Calculated properties

We ran r²SCAN on YNiB4 (Pbam, #55) and found that its real part of the dielectric function at 633 nm is 3.2 and its imaginary part of the dielectric function at 633 nm is 12.

We ran r²SCAN on RuIr6Cu (P4/mmm, #123) and found that its real part of the dielectric function at 633 nm is -31 and its imaginary part of the dielectric function at 633 nm is 39.

When Th2AlSi2 (Immm) is calculated with r²SCAN, the real part of the dielectric function at 633 nm is -0.20 and the imaginary part of the dielectric function at 633 nm is 27.

When BaPt2Si2 (C2/c, #15) is calculated with r²SCAN, the real part of the dielectric function at 633 nm is 2.5 and the imaginary part of the dielectric function at 633 nm is 16.

We ran r²SCAN on V12PtSi3 (Pmmm, #47) and found that its real part of the dielectric function at 633 nm is -4.4 and its imaginary part of the dielectric function at 633 nm is 34.

We ran r²SCAN on Ti6CuSe2 (P-62m, #189) and found that its real part of the dielectric function at 633 nm is -1.4 and its imaginary part of the dielectric function at 633 nm is 24.

When Ag7Au (Fm-3m) is calculated with r²SCAN, the real part of the dielectric function at 633 nm is -17 and the imaginary part of the dielectric function at 633 nm is 1.4.

We ran r²SCAN on Zr4AlSnC2 (P-6m2) and found that its real part of the dielectric function at 633 nm is 2.6 and its imaginary part of the dielectric function at 633 nm is 15.

We ran r²SCAN on Y3MgIr2PdZn2 (Amm2, #38) and found that its real part of the dielectric function at 633 nm is -5.9 and its imaginary part of the dielectric function at 633 nm is 18.

We ran r²SCAN on Ba6Mg5Zn (Cmmm, #65) and found that its real part of the dielectric function at 633 nm is -1.7 and its imaginary part of the dielectric function at 633 nm is 14.

When SrPd2Sn (R-3m, #166) is calculated with r²SCAN, the real part of the dielectric function at 633 nm is -3.7 and the imaginary part of the dielectric function at 633 nm is 5.9.

When HfPdGa2 (Pnma, #62) is calculated with r²SCAN, the real part of the dielectric function at 633 nm is 12 and the imaginary part of the dielectric function at 633 nm is 28.

We ran r²SCAN on La2Pd2Ga (Immm, #71) and found that its real part of the dielectric function at 633 nm is -3.3 and its imaginary part of the dielectric function at 633 nm is 19.

When antiperovskite Ca3SnN is calculated with r²SCAN, the real part of the dielectric function at 633 nm is 2.5 and the imaginary part of the dielectric function at 633 nm is 1.3.

We ran r²SCAN on RuIr3O8 (Immm, #71) and found that its real part of the dielectric function at 633 nm is -1.3 and its imaginary part of the dielectric function at 633 nm is 4.5.

We ran r2SCAN+rVV10 on Tl2PdSe2 (Pbam, #55) and found that its real part of the dielectric function at 633 nm is 2.4 and its imaginary part of the dielectric function at 633 nm is 17.